Calculated properties

r2SCAN gives Sr5Ni2Sb (I4/mcm) a magnetisation of 0.009 T and a spin polarisation at Fermi level of -3 %.
r2SCAN gives La2Ni8RhAl (Cmmm) a magnetisation of 0.14 T and a spin polarisation at Fermi level of -34 %.
r2SCAN+U predicts that CuMn2O4 (Imma) has a magnetisation of 1.09 T.
r2SCAN+U+rVV10 gives RbHgFe2Cl8 (C2/m) a magnetisation of 0.31 T.
r2SCAN gives La5Ti2O12 (C2/m) a magnetisation of 0.040 T and a spin polarisation at Fermi level of -92 %.
r2SCAN+rVV10 predicts that Rb2MnSe3 (Cmcm) has a magnetisation of 0.19 T and a spin polarisation at Fermi level of 95 %.
r2SCAN gives VCr2Mn (F-43m) a magnetisation of 0.011 T and a spin polarisation at Fermi level of 40 %.
r2SCAN predicts that Co5Pd (C2/m) has a magnetisation of 1.64 T and a spin polarisation at Fermi level of -67 %.
r2SCAN predicts that LaEuCuS3 (Pnma) has a magnetisation of 0.62 T.
r2SCAN gives La2Ni5Ga4 (Fmmm) a magnetisation of 0.033 T and a spin polarisation at Fermi level of 11 %.
r2SCAN predicts that Ce4PaO10 (I4/m) has a magnetisation of 0.058 T and a spin polarisation at Fermi level of 100 %.
r2SCAN predicts that YSc4Mg (P4/mmm) has a magnetisation of 0.058 T and a spin polarisation at Fermi level of -18 %.
r2SCAN gives Ac6TcO12 (R-3) a magnetisation of 0.035 T.
r2SCAN gives HfFeAl2 (Pnma) a magnetisation of 0.035 T and a spin polarisation at Fermi level of -5 %.
r2SCAN predicts that La3Ni2 (C2/m) has a magnetisation of 0.030 T and a spin polarisation at Fermi level of 6 %.
r2SCAN gives Zr6GeTe2 (P-62m) a magnetisation of 0.071 T and a spin polarisation at Fermi level of 21 %.
r2SCAN gives Ta6MnGa (Pm-3) a magnetisation of 0.058 T and a spin polarisation at Fermi level of -8 %.
r2SCAN predicts that Y2Sc3Pd2 (C2/m) has a magnetisation of 0.16 T and a spin polarisation at Fermi level of 35 %.
r2SCAN predicts that LaRh2Bi2 (P4/nmm) has a magnetisation of 0.048 T and a spin polarisation at Fermi level of -1 %.
r2SCAN gives NaSr2OsO6 (P-1) a magnetisation of 0.088 T and a spin polarisation at Fermi level of 100 %.
r2SCAN predicts that A15 V3Ge has a magnetisation of 0.11 T and a spin polarisation at Fermi level of -33 %.
r2SCAN+rVV10 predicts that Ba7PS5 (Cmcm) has a magnetisation of 0.024 T and a spin polarisation at Fermi level of 46 %.
r2SCAN+U gives TlNpMoO6 (P-31c) a magnetisation of 0.15 T.
r2SCAN predicts that Ac2CuRuO6 (I4/m) has a magnetisation of 0.27 T and a spin polarisation at Fermi level of -100 %.
r2SCAN gives Ce2Np2S7 (Imm2) a magnetisation of 0.38 T and a spin polarisation at Fermi level of 100 %.
r2SCAN+U gives CeCrZrO6 (P42nm) a magnetisation of 0.21 T.
r2SCAN+U gives V4O7F5 (C2) a magnetisation of 0.061 T and a spin polarisation at Fermi level of 100 %.
r2SCAN predicts that Co3IrPt4 (Pmma) has a magnetisation of 0.85 T and a spin polarisation at Fermi level of -37 %.
r2SCAN+rVV10 gives CuCrP2Se6 (C2) a magnetisation of 0.16 T.
r2SCAN+U gives MnTi4(PO4)6 (R-3) a magnetisation of 0.13 T.
r2SCAN predicts that Mg3MnN4 (Pmn21) has a magnetisation of 0.12 T and a spin polarisation at Fermi level of 100 %.
r2SCAN+U predicts that BaMn4O8 (I4/m) has a magnetisation of 1.13 T and a spin polarisation at Fermi level of 100 %.